Simulation summary

Am₆ReO₁₂ (R3̄, no. 148) by DFT (r2SCAN) -> mean atomic volume 14.5 Å³/atom